First-principles data

crystal, symmetry, theory, volume of the conventional unit cell [Å³], number of formula units Z, volume per atom [Å³]
Hf6Fe16Si7, Fm-3m, DFT-r2SCAN, 1537, 4, 13.25